formula & space group & functional & energy above the convex hull [meV/atom] & cohesive energy E$_{c}$ [eV atom⁻¹] & density of states at the Fermi energy [per eV per atom] & Sommerfeld parameter γ from the bare DOS at E$_{F}$ [mJ/(mol K²)] & crystallographic density D$_{x}$ [g/cc] & formation energy per atom including spin-orbit coupling [eV atom⁻¹] \\
\hline
Pd12Pt3Au & P4/mmm & DFT-r2SCAN & 7 & 4.38 & 1.33 & 50.2 & 14.1 & -0.034 \\